Simulation summary

We ran r²SCAN+rVV10 on K6CoSe4 (space group P63mc) and found that its convex hull distance ΔE_hull is 0.0 meV/atom, its cohesive energy per atom is 3.10 eV/atom and its ρ is 2.93 g/cm3.
When a small hole polaron in monoclinic Ca₅Si₂N₆ (space group C2/m, No. 12) is calculated with r2SCAN, the trapping energy is 0.27 eV, the level energy relative to the VBM (E − E_VBM) is 0.82 eV, the structural distortion energy ΔE_dist is 0.55 eV and the activation energy for hopping is 0.07 eV.
We ran r²SCAN+U shifted to the HSE06 gap on trigonal CaUNbO₆ (space group P3̄1c, No. 163) and found that its photon energy hν at the 1 per micron onset of direct absorption is 4.88 eV, its calculated onset–gap separation (E_onset − E_gap) is 1.52 eV, its photon energy hν at the 10 per micron onset of direct absorption is 5.08 eV, its optical absorption coefficient for vertical transitions at a wavelength of 589 nm is 0.00 per μm and its photovoltaic efficiency limit of a 0.5 μm film from direct optical transitions is 0.3 %.
We ran r2SCAN on orthorhombic Sr₂Zn₃ (space group Immm, No. 71) and found that its shortest Zn–Zn bond length is 2.59 Å and its minimum strontium–zinc bond distance d_min is 3.34 Å.
We ran r²SCAN+rVV10 on TaN(101̄1) (P6̄2m) on top of tetragonal BaSrTi₂O₆(100) [perovskite (110)] (remark: this method failed a lab check: work of separation) and found that its ideal work of separation is 2.22 J m-2.
We ran r²SCAN+rVV10 on Y6SnTe2Se3 (space group C2/m) and found that its volume is 26.4 A^3/atom.
We ran v2-sregTM on Hf2TaNbC4 (space group Cmmm) and found that its density of states within about 0.2 eV of the Fermi energy is 0.282 states/eV per atom.
We ran r2SCAN on triclinic C₉H₁₁ClN₂O (space group P1̄, No. 2) and found that its electronic band gap at the r2SCAN level without SOC is 2.99 eV.
When trigonal Ca₃Cu₂Sn₂P₄ (space group P3̄m1, No. 164) is calculated with r²SCAN+rVV10, the DOS(EF) (with SOC) is 0.04 per eV per atom.
We ran r²SCAN+SOC on a neutral C interstitial in Ag7Sn (space group Fm-3m) (32-atom cell) and found that its density of states within about 0.4 eV of the Fermi energy is 0.253 states/eV per atom.
When tetragonal ThBC (space group P4₁22, No. 91) is calculated with r2SCAN, the rigidity modulus is 76.9 GPa, the elastic modulus is 194 GPa, the lateral contraction ratio ν is 0.26, the ρ is 9.29 g/cm3, the K is 134 GPa and the Ranganathan–Ostoja-Starzewski anisotropy index is 0.76. In the lab, it shows a density of 9.47 g/cm³ (from unit cell).
We ran r2SCAN on cubic Laves phase ZrNi₂ and found that its average partial charge on zirconium by Bader partitioning is 1.43 e and its average partial charge on nickel by Bader partitioning is -0.72 e.